Computed values

| formula | space group | case | functional | average volume per atom [A^3/atom] |
|---|---|---|---|---|
| SrMg2H6 | P-31m | - | PET-OMat-S+D3(BJ) (machine-learned potential) | 12.6 |
| triclinic MnTaO₄ | P1̄, triclinic | - | r2SCAN+U | 11.1 |
| Sr2Li2BiSbTe6 | P-1 | 2 + 2 superlattice | DFT (PBEsol) | 31.3 |
| triclinic C₃₂H₂₈N₂S₄ | P1̄, triclinic | - | r2SCAN+rVV10 | 10.1 |
| cubic IrIn₂ | Fm3̄m, cubic | - | DFT (r2SCAN) | 21.4 |
| rhombohedral YFe₃ | R3̄m, rhombohedral | - | DFT (r2SCAN) | 15.8 |
| KCu3Re6Te3S8 | R3c | - | DFT (r2SCAN) | 22.4 |
| D022 niobium trialuminide | - | - | DFT (r2SCAN) | 15.8 |
| cubic chromium disulfide (CrS₂) | Pa3̄, cubic | - | TM | 15.4 |
| Hf2TaTiCr8 | P-4m2 | - | DFT (r2SCAN) | 14.0 |
| monoclinic C₅H₈Te₃ | C2/c, monoclinic | - | r2SCAN+D3(BJ) | 15.0 |
| tetragonal Ti₂RuSi₂ | P4/mbm, tetragonal | -0.8% uniaxial strain along [100] | DFT (PBEsol) | 14.2 |